Compound; Space group; Functional; Remark; Result
monoclinic PtSn2HfS8; C2/m, #12; r2SCAN; -; "cell volume V 544.8 Å³; number of formula units Z 2"
rhombohedral BaNa4Sb2; R-3m, #166; r2SCAN; -; unit cell volume (hexagonal axes, Z = 3) 663.6 Å³
monoclinic FeMnSrO4; Cc, #9; r2SCAN; -; "unit cell volume 404.6 Å³; number of formula units Z 4; volume per atom 14.45 Å³"
Nb4Rh; R-3m; r2SCAN; -; "volume of the unit cell (hexagonal axes, 15 atoms) 255.8 Å³; volume per atom 17.05 Å³"
trigonal In2Zn2N3; P-3m1, #164; r2SCAN; -; "unit cell volume 215.3 Å³; number of formula units Z 2"
tetragonal SnMg3Se4; I-42m, #121; PET-OMAD-S (machine-learned potential); -; "conventional cell volume 459.5 Å³; number of atoms in the cell 16; volume per atom 28.72 Å³"
orthorhombic GaNiTa; Cmcm, #63; SevenNet-l3i5 (machine-learned potential); -; "cell volume 173.4 Å³; number of atoms in the cell 12; volume per atom 14.45 Å³"
hexagonal Ga4SbP3; P6_3mc, #186; vdW-DF2; -; "cell volume 404.1 Å³; number of formula units Z 2"
monoclinic W2CsO6F; C2, #5; r2SCAN+rVV10; -; cell volume V (60 atoms) 950.4 Å³
monoclinic ordered MgGe0.5Sn1.5O3; Cm, #8; HSE06; -; unit-cell volume (24 atoms) 417.3 Å³
rhombohedral HgZnSc6N2; R32, #155; r2SCAN; -; "unit-cell volume (hexagonal axes) 515.4 Å³; number of formula units Z 3"
C16H12MnN8; C2/c; r2SCAN+rVV10; -; unit cell volume (Z = 4) 1638 Å³
monoclinic MoWSnSe6; Cm, #8; rev-vdW-DF2; -; "cell volume V 406.6 Å³; number of formula units Z 2"
CdHgS2; Pmc21; HSE06; -; volume of the unit cell (8 atoms) 205.9 Å³
orthorhombic PdCu3Ir4; C222, #21; PBEsol; -; "unit cell volume 211.0 Å³; number of formula units Z 2; volume per atom 13.19 Å³"
orthorhombic AlInTe3; Cmc2_1, #36; LDA; -; volume of the unit cell (20 atoms) 608.9 Å³
tetragonal NbBiPb2O6; P4/mmm, #123; PBEsol+U; -; "cell volume V 149.8 Å³; number of atoms in the cell 10; volume per atom 14.98 Å³"
TaGe2; P6222; LDA; -; "unit cell volume 139.2 Å³; number of formula units Z 3"
TlPdF3; Pm-3m; PBEsol; -; cell volume (Z = 1) 76.94 Å³
tetragonal MoOSe; P4/nmm, #129; PBEsol; -; unit-cell volume (6 atoms) 89.37 Å³
B2 MgRh; -; PBEsol; -; volume of the unit cell (Z = 1) 29.33 Å³
orthorhombic PdPtSi2; Pmn2_1, #31; PBE; -; "volume of the unit cell 121.7 Å³; number of formula units Z 2"
rhombohedral AuMgCl3; R-3, #148; r2SCAN; doubtful: it relaxed to a cell whose proportions differ from the given one's by over 8%; "volume of the conventional unit cell (hexagonal axes) 676.4 Å³; number of formula units Z 6"
tetragonal Ni2NpGe2; I4/mmm, #139; rVV10; not the ground state; conventional cell volume (Z = 2) 167.3 Å³
trigonal MnFe2; P-3m1, #164; HSE06; doubtful; cell volume (Z = 1) 41.39 Å³
tetragonal AlRu2Si; P4/mmm, #123; r2SCAN; -; cell volume V (4 atoms) 50.60 Å³
GeSi7; Cmm2; PET-OMat-S (machine-learned potential); -; "conventional cell volume 350.9 Å³; number of formula units Z 2"
monoclinic Co3NaSe6; Cm, #8; r2SCAN; -; unit cell volume (20 atoms) 440.2 Å³
orthorhombic CeSrBaO4; Pnma, #62; r2SCAN; -; "volume of the unit cell 484.4 Å³; number of atoms in the cell 28; volume per atom 17.30 Å³"
cubic BiS2; Pa-3, #205; r2SCAN+D4; -; unit cell volume (Z = 4) 301.6 Å³
Heusler SnTiCo2; -; r2SCAN; -; "volume of the unit cell 222.1 Å³; number of atoms in the cell 16"
rhombohedral CSi3; R3m, #160; GFN1-xTB (tight binding); -; cell volume (hexagonal axes, Z = 3) 195.2 Å³